Calculated properties

1. ZrMoN2 (space group R-3m): GGA-PBEsol cell volume (hexagonal axes) 129.3 Å³, number of formula units Z 3
2. AuInBi (space group F-43m): r²SCAN unit cell volume 319.7 Å³, number of atoms in the cell 12